{"compound": "K2H6GeO6", "space_group": "R-3", "method": "r²SCAN", "unit cell volume (hexagonal axes, 45 atoms) [Å³]": 436.3}
{"compound": "chalcopyrite magnesium silicon phosphide", "method": "r²SCAN", "unit cell volume (Z = 4) [Å³]": 332.4}
{"compound": "Pr3Ga3Ge2O10S3", "space_group": "P-62c", "method": "r²SCAN+rVV10", "unit cell volume (42 atoms) [Å³]": 647.2}
{"compound": "AcAgPb", "space_group": "P6_3mc", "method": "r²SCAN", "unit cell volume [Å³]": 180.5, "number of atoms in the cell": 6, "volume per atom [Å³]": 30.08}
{"compound": "In2GaAlO6", "space_group": "R3", "method": "r²SCAN", "unit cell volume (hexagonal axes) [Å³]": 317.7, "number of atoms in the cell": 30, "volume per atom [Å³]": 10.59}
{"compound": "Y2Cu3Al2", "space_group": "C2/m", "method": "DFT-LDA", "unit cell volume (14 atoms) [Å³]": 239.5, "volume per atom [Å³]": 17.10}
{"compound": "Sr3Mg2Al4", "space_group": "C2/m", "method": "r²SCAN", "unit cell volume [Å³]": 518.9, "number of atoms in the cell": 18}
{"compound": "CuPt-ordered InGaSb2", "method": "GGA-PBE", "unit cell volume (hexagonal axes) [Å³]": 399.2, "number of formula units Z": 3}